Computed values

When the Ru-Hf-In compound Ru2HfIn (space group P4/mmm, #123) is calculated with r²SCAN, the principal EFG component Vzz at the Ru site is -4.91 ×10²¹ V/m², the (Vxx − Vyy)/Vzz at the Ru site is 0.23, the modulus of the ruthenium nuclear quadrupole coupling e²Qq/h is 54.6 MHz, the position of the highest-frequency peak in the ruthenium NQR spectrum is 16.2 MHz, the principal EFG component Vzz at the Hf site is -3.65 ×10²¹ V/m² and the (Vxx − Vyy)/Vzz at the Hf site is 0.00.
We ran r2SCAN+rVV10 shifted to the HSE06 gap on K2CdHfSe4 (space group P2/m) and found that its theoretical absorption threshold measured from the band-gap energy is 0.15 eV, its direct absorption onset at α = 10 μm⁻¹ is 2.78 eV, its direct contribution to the absorption coefficient at 589 nm is 0.94 per μm and its ideal solar cell efficiency for a 0.5 μm thick absorber with direct absorption only is 22.0 %.
We ran r2SCAN+U on LaNiTeO6 (space group C2) (at 600 K) and found that its third- to second-order force ratio F3/F2 in percent at classical thermal displacements is 20, its percent of heat-carrying phonon scattering due to four-phonon processes is 8 and its coherences' conductivity κC as a percentage of total lattice thermal conductivity is 12.
When the Mg-Ag-Ga compound Mg3Ag4Ga (space group I4/mmm, #139) is calculated with r²SCAN, the silver 4d density of states at the Fermi energy per eV per silver atom is 0.026, the gallium 4s density of states at the Fermi energy per eV per gallium atom is 0.063 and the gallium 4p density of states at the Fermi energy per eV per gallium atom is 0.36.
We ran r2SCAN+rVV10 on P6/mmm YSi2(10-10) deposited on Fm-3m SrO(100) and found that its shortest distance across the interface is 2.08 Å and its interface dipole is 2.09 eV.
We ran r²SCAN on NaGeNbO5 (space group C2/c, #15) and found that its VB1–VB2 splitting is 0.01 eV.
We ran SCAN+rVV10 on the (010) surface of K2TlBr3 (potassium thallium bromide) (space group Immm, #71) (9.8 Å film) and found that its E_vac − E_CBM is 1.85 eV.
We ran r²SCAN on Pd2Pt2SeS3 (space group P-4m2) and found that its mean atoms-in-molecules (AIM) basin volume for Pd is 19.4 Å3, its mean atoms-in-molecules (AIM) basin volume for Pt is 20.8 Å3, its mean atoms-in-molecules (AIM) basin volume for Se is 21.8 Å3 and its mean atoms-in-molecules (AIM) basin volume for S is 17.7 Å3.
We ran r²SCAN on a dilute solid solution of magnesium in Sc-Ag-Al compound ScAg2Al (space group Fm-3m, #225) (remark: it replaces Al) and found that its heat of solution ΔH_sol at the solubility limit is 0.27 eV, its relaxation volume ΔV_rel is 4.6 Å³ per solute atom and its strongest solute–vacancy binding energy among neighboring sites is -0.09 eV.
We ran HSE on HgCdSeS (space group Cc, #9) and found that its theoretical minimum direct band gap is 0.92 eV and its theoretical SOC-corrected band gap is 0.86 eV.
We ran r2SCAN+D3(BJ) on TiNb2MoS8 (titanium niobium molybdenum sulfide) (space group Imm2, #44) (at 1 GPa) and found that its theoretical bandgap energy is 0.00 eV.
We ran Boltzmann equation in r2SCAN on Ho2C2Te (space group C2/c, #15) (temperature: 300, grain: 1) and found that its mean fractional phonon linewidth at T = 300 K from r²SCAN Boltzmann transport calculations is 2.69 % and its relative coherence contribution to the lattice thermal conductivity at 300 K (BTE, r2SCAN) is 5.71 %.
When CsAgSiAs2 (space group Cmme, #67) is calculated with r2SCAN+rVV10, the Si–As nearest-neighbor distance is 2.37 Å, the Ag–As nearest-neighbor distance is 2.49 Å and the Cs–As nearest-neighbor distance is 3.72 Å.
When the Fe-Sn compound FeSn2 (space group C2/m, #12) is calculated with r²SCAN, the shear modulus G is 24.2 GPa, the elastic modulus (E) is 63.7 GPa, the ν is 0.32, the volumetric mass density is 7.61 g cm⁻³, the hydrostatic bulk modulus is 54.3 GPa and the universal anisotropy index A^U is 0.97.
We ran r²SCAN on the (20-1) surface of Ag2CoO5 (space group C2/c) and found that its work function Φ is 6.21 eV.
We ran r²SCAN on SrPtZn (space group P63/mmc) (on the lattice of BaPtZn) (remark: without LO-TO splitting) and found that its highest-frequency Γ mode without LO–TO splitting is 169 cm-1.